Crystal  Space group  Functional  Remark  Result
Li3AgCl4  R3m, no. 160  BLYP  -  volume of the conventional unit cell (hexagonal axes, 24 atoms) 587.3 Å³
L12 USn3  -  r2SCAN  not the ground state; doubtful  volume of the unit cell (4 atoms) 102.4 Å³
Cr3W3Ge2  R32, no. 155  r2SCAN+rVV10  -  cell volume V (hexagonal axes, 24 atoms) 323.7 Å³; volume per atom 13.49 Å³
FeGe2 (iron digermanide)  Fmmm, no. 69  PBE  -  cell volume V (24 atoms) 345.3 Å³
YMgCuAg  F-43m, no. 216  r2SCAN  -  conventional cell volume (Z = 4) 315.2 Å³
HfPd9Zn2  P4/mmm, no. 123  r2SCAN  -  cell volume 179.9 Å³; number of formula units Z 1
BaGe2O4  P3, no. 143  r2SCAN  -  unit cell volume (Z = 3) 357.2 Å³; volume per atom 17.01 Å³
Cd5Hg2SeTe6  Imm2, no. 44  PET-MAD-S 1.6+D3(BJ) (machine-learned potential)  -  unit cell volume (28 atoms) 943.4 Å³
B2 TaMo  -  LDA  -  conventional cell volume (2 atoms) 31.88 Å³; volume per atom 15.94 Å³
V5Cr  Cmmm  r2SCAN  -  conventional cell volume (12 atoms) 156.4 Å³
In2Ga2SbAs3  R3m, no. 160  PBE  -  unit cell volume (hexagonal axes) 679.9 Å³; number of formula units Z 3
SnP  I4mm  PET-OMAD-S (machine-learned potential)  -  volume of the conventional unit cell 86.33 Å³; number of atoms in the cell 4; volume per atom 21.58 Å³
La5Bi4Se  Immm, no. 71  r2SCAN+rVV10  -  unit cell volume 694.4 Å³; number of atoms in the cell 20
YZrN2  R-3m, no. 166  PET-OMAD-S (machine-learned potential)  -  unit-cell volume (hexagonal axes) 153.8 Å³; number of atoms in the cell 12
La4O4Se3  Amm2, no. 38  r2SCAN  -  volume of the unit cell (22 atoms) 465.5 Å³
Sr2NiAu3Zn4  Amm2, no. 38  r2SCAN+rVV10  -  volume of the unit cell 400.2 Å³; number of atoms in the cell 20